Y3MnGa3Ge2 (space group P-62m) by DFT-r2SCAN => Vzz at the Ga nucleus -7.50 ×10²¹ V/m², asymmetry parameter η of the Ga EFG tensor 0.18, magnitude of CQ(Ga) 31.0 MHz, highest-frequency Ga NQR line 15.6 MHz, Vzz at the Ge nucleus -11.4 ×10²¹ V/m², asymmetry parameter η of the Ge EFG tensor 0.00
PbU2S5 (space group P21/c) by DFT-r2SCAN => Vzz at the Pb nucleus -18.5 ×10²¹ V/m², asymmetry parameter η of the Pb EFG tensor 0.50
Ca2Ni2Sn (space group Immm) by DFT-r2SCAN => Vzz at the Ca nucleus -2.06 ×10²¹ V/m², asymmetry parameter η of the Ca EFG tensor 0.97, magnitude of CQ(Ca) 2.03 MHz, highest-frequency Ca NQR line 0.391 MHz, Vzz at the Ni nucleus -1.65 ×10²¹ V/m², asymmetry parameter η of the Ni EFG tensor 0.15
Tl2InAlSe4 (space group C2) by r²SCAN+rVV10 => Vzz at the In nucleus 9.05 ×10²¹ V/m², asymmetry parameter η of the In EFG tensor 0.31, magnitude of CQ(In) 169 MHz, highest-frequency In NQR line 27.9 MHz, Vzz at the Al nucleus 1.89 ×10²¹ V/m², asymmetry parameter η of the Al EFG tensor 0.19
K2AgAsBr6 (space group R-3) by r²SCAN+rVV10 => Vzz at the As nucleus -0.22 ×10²¹ V/m², asymmetry parameter η of the As EFG tensor 0.00, magnitude of CQ(As) 1.65 MHz, highest-frequency As NQR line 0.825 MHz, Vzz at the Br nucleus 34.3 ×10²¹ V/m², asymmetry parameter η of the Br EFG tensor 0.03
C6H14ClNO5 (space group P21) by r²SCAN+rVV10 => Vzz at the N nucleus 2.56 ×10²¹ V/m², asymmetry parameter η of the N EFG tensor 0.42, magnitude of CQ(N) 1.26 MHz, highest-frequency N NQR line 1.08 MHz, Vzz at the Cl nucleus -1.76 ×10²¹ V/m², asymmetry parameter η of the Cl EFG tensor 0.96
Y2ScZr3N6 (space group C2/m) by DFT-r2SCAN => Vzz at the Y nucleus -1.35 ×10²¹ V/m², asymmetry parameter η of the Y EFG tensor 0.01, Vzz at the Sc nucleus -0.48 ×10²¹ V/m², asymmetry parameter η of the Sc EFG tensor 0.34, magnitude of CQ(Sc) 2.53 MHz, highest-frequency Sc NQR line 0.536 MHz
BaAu (space group Pnma) by DFT-r2SCAN => Vzz at the Ba nucleus 5.78 ×10²¹ V/m², asymmetry parameter η of the Ba EFG tensor 0.92, magnitude of CQ(Ba) 33.0 MHz, highest-frequency Ba NQR line 18.7 MHz
Cs2CaMnBr6 (space group P-3m1) by r²SCAN+U+rVV10 => Vzz at the Cs nucleus 2.97 ×10²¹ V/m², asymmetry parameter η of the Cs EFG tensor 0.00, magnitude of CQ(Cs) 0.246 MHz, highest-frequency Cs NQR line 0.053 MHz, Vzz at the Ca nucleus -0.93 ×10²¹ V/m², asymmetry parameter η of the Ca EFG tensor 0.00
K5AuPoO2 (space group P4/mmm) by r²SCAN+rVV10 => Vzz at the Po nucleus 11.4 ×10²¹ V/m², asymmetry parameter η of the Po EFG tensor 0.00, Vzz at the O nucleus 10.8 ×10²¹ V/m², asymmetry parameter η of the O EFG tensor 0.00, magnitude of CQ(O) 6.68 MHz, highest-frequency O NQR line 2.00 MHz
FeRh2Ir (space group Cmmm) by DFT-r2SCAN => Vzz at the Fe nucleus -0.71 ×10²¹ V/m², Vzz at the Rh nucleus 2.07 ×10²¹ V/m²
SrCa2Pd9 (space group R-3m) by DFT-r2SCAN => Vzz at the Sr nucleus 6.06 ×10²¹ V/m², asymmetry parameter η of the Sr EFG tensor 0.00, magnitude of CQ(Sr) 44.7 MHz, highest-frequency Sr NQR line 7.45 MHz, Vzz at the Ca nucleus 0.57 ×10²¹ V/m², asymmetry parameter η of the Ca EFG tensor 0.00
Cd2As3I (space group C2/c) by r²SCAN+rVV10 => Vzz at the Cd nucleus -13.9 ×10²¹ V/m², asymmetry parameter η of the Cd EFG tensor 0.70, Vzz at the I nucleus -20.7 ×10²¹ V/m², asymmetry parameter η of the I EFG tensor 0.12, magnitude of CQ(I) 345 MHz, highest-frequency I NQR line 103 MHz
tin(II) chloride phosphate (space group Ama2) by DFT-r2SCAN => Vzz at the Sn nucleus -17.9 ×10²¹ V/m², asymmetry parameter η of the Sn EFG tensor 0.18, Vzz at the P nucleus 1.11 ×10²¹ V/m², asymmetry parameter η of the P EFG tensor 0.13, Vzz at the Cl nucleus 2.49 ×10²¹ V/m², asymmetry parameter η of the Cl EFG tensor 0.82
lanthanum arsenate (space group I41/a) by DFT-r2SCAN => Vzz at the La nucleus -4.23 ×10²¹ V/m², asymmetry parameter η of the La EFG tensor 0.00, magnitude of CQ(La) 21.1 MHz, highest-frequency La NQR line 4.51 MHz, Vzz at the As nucleus 3.05 ×10²¹ V/m², asymmetry parameter η of the As EFG tensor 0.00
Nb4AlGeC2 (space group P-6m2) by DFT-r2SCAN => Vzz at the Al nucleus -4.22 ×10²¹ V/m², asymmetry parameter η of the Al EFG tensor 0.00, magnitude of CQ(Al) 15.0 MHz, highest-frequency Al NQR line 4.49 MHz, Vzz at the Ge nucleus -15.1 ×10²¹ V/m², asymmetry parameter η of the Ge EFG tensor 0.00